First-principles data

Q: What does r²SCAN+rVV10 give for C18H17NO (#2)?
A: The elastic stiffness C11 is 20.2 GPa, the elastic stiffness C12 is 10.7 GPa, the elastic stiffness C13 is 5.3 GPa, the elastic stiffness C22 is 32.0 GPa, the elastic stiffness C23 is 9.7 GPa and the elastic stiffness C33 is 19.9 GPa.

Task: estimate the r²SCAN result for TiFe6Si6 (#191).
Answer: elastic stiffness C11 323 GPa, elastic stiffness C12 84.0 GPa, elastic stiffness C13 76.6 GPa, elastic stiffness C33 418 GPa and elastic stiffness C44 108 GPa

Q: What does r²SCAN give for CaAg2Ga2 (#139)?
A: The elastic stiffness C11 is 85.9 GPa, the elastic stiffness C12 is 45.0 GPa, the elastic stiffness C13 is 66.7 GPa, the elastic stiffness C33 is 92.5 GPa, the elastic stiffness C44 is 25.4 GPa and the elastic stiffness C66 is 20.8 GPa.

Task: estimate the r²SCAN result for BaSe2O5 (barium pyroselenite) (#14).
Answer: elastic stiffness C44 18.3 GPa, elastic stiffness C55 18.6 GPa, elastic stiffness C66 17.2 GPa, elastic stiffness C15 -1.6 GPa, elastic stiffness C25 7.1 GPa and elastic stiffness C35 -0.7 GPa

Q: What does r²SCAN give for Ca8Au2In (#12) (remark: elastically unstable)?
A: The elastic stiffness C46 is 0.9 GPa.

Task: estimate the r²SCAN result for Ca2ScNbO6 (#14).
Answer: elastic stiffness C44 104 GPa, elastic stiffness C55 89.7 GPa, elastic stiffness C66 97.5 GPa, elastic stiffness C15 -1.0 GPa, elastic stiffness C25 3.8 GPa and elastic stiffness C35 -7.0 GPa

Task: estimate the r²SCAN result for CuBSeS (#9).
Answer: elastic stiffness C11 206 GPa, elastic stiffness C12 42.3 GPa, elastic stiffness C13 84.2 GPa, elastic stiffness C22 202 GPa, elastic stiffness C23 84.7 GPa and elastic stiffness C33 157 GPa

Q: What does r²SCAN+rVV10 give for C15H13F (Cc)?
A: The elastic stiffness C11 is 17.9 GPa, the elastic stiffness C12 is 10.6 GPa, the elastic stiffness C13 is 7.8 GPa, the elastic stiffness C22 is 19.1 GPa, the elastic stiffness C23 is 9.4 GPa and the elastic stiffness C33 is 13.3 GPa.

Q: What does r²SCAN give for ZrAl8C7 (#166)?
A: The elastic stiffness C11 is 368 GPa, the elastic stiffness C12 is 115 GPa, the elastic stiffness C13 is 62.7 GPa, the elastic stiffness C33 is 393 GPa, the elastic stiffness C44 is 122 GPa and the elastic stiffness C14 is -13.4 GPa.

Q: What does r²SCAN give for YMg3Co (P21/m)?
A: The elastic stiffness C46 is 3.3 GPa.

Q: What does r²SCAN give for CaRu2Ga2B (#123)?
A: The elastic stiffness C11 is 341 GPa, the elastic stiffness C12 is 72.7 GPa, the elastic stiffness C13 is 53.6 GPa, the elastic stiffness C33 is 211 GPa, the elastic stiffness C44 is 57.1 GPa and the elastic stiffness C66 is 95.0 GPa.

Task: estimate the r²SCAN+rVV10 result for FrSbO3 (#148).
Answer: elastic stiffness C11 123 GPa, elastic stiffness C12 56.2 GPa, elastic stiffness C13 15.5 GPa, elastic stiffness C33 12.6 GPa, elastic stiffness C44 15.2 GPa and elastic stiffness C14 3.6 GPa